PET-OMat-S (machine-learned potential) gives Ti2TaMoC4 in P2/m, no. 10 a conventional cell volume of 83.92 Å³, a number of atoms in the cell of 8 and a volume per atom of 10.49 Å³.

OFR2 gives D022 VNi3 in I4/mmm, no. 139 a conventional cell volume (8 atoms) of 86.24 Å³.

r²SCAN predicts that magnesium metaborate in C2/c, no. 15 has a conventional cell volume (Z = 4) of 219.0 Å³.

PBE+U gives BaSrCoF6 in Aea2, no. 41 a conventional cell volume (36 atoms) of 610.9 Å³.

r²SCAN gives PbGeF6 in R-3m, no. 166 a conventional cell volume (hexagonal axes) of 586.8 Å³ and a number of atoms in the cell of 24.

rev-vdW-DF2 predicts that PtSbTe in P2_13, no. 198 has a conventional cell volume (12 atoms) of 289.4 Å³ and a volume per atom of 24.12 Å³.

GGA-PBEsol gives Li2PtAl in F-43m a conventional cell volume of 215.0 Å³, a number of formula units Z of 4 and a volume per atom of 13.44 Å³.

r2SCAN+U gives K2Fe(SO4)F2 in P-1, no. 2 a conventional cell volume of 322.2 Å³ and a number of formula units Z of 2.

GGA-PBEsol gives dititanium nitride in P-3m1, no. 164 a conventional cell volume of 36.25 Å³ and a number of formula units Z of 1.

optB86b-vdW gives A15 Ti3Ir a conventional cell volume (Z = 2) of 123.4 Å³.

GGA-PBEsol predicts that Rb2NaLiZn2O4 in Cm, no. 8 has a conventional cell volume of 300.9 Å³ and a number of formula units Z of 2.

r2SCANh predicts that SrAl2P2 in P63/mmc has a conventional cell volume (Z = 2) of 226.8 Å³.

r²SCAN gives NiAs-type BaO in P63/mmc a conventional cell volume (4 atoms) of 82.16 Å³.

r²SCAN predicts that GaAl2B2P5 in R3m, no. 160 has a conventional cell volume (hexagonal axes) of 506.2 Å³, a number of formula units Z of 3 and a volume per atom of 16.87 Å³.

GGA-PBEsol predicts that ordered Cd0.75Mg0.25S0.75Se0.25 in R3m, no. 160 has a conventional cell volume (hexagonal axes) of 601.0 Å³, a number of atoms in the cell of 24 and a volume per atom of 25.04 Å³.

r2SCAN+rVV10 predicts that CuAsF5 in P-1, no. 2 has a conventional cell volume (Z = 2) of 201.0 Å³.